DFT results

Compound  Space group  Method  Unit-cell volume (8 atoms) [Å³]
Sc2W3Ir3  P4/mmm  r²SCAN  130.8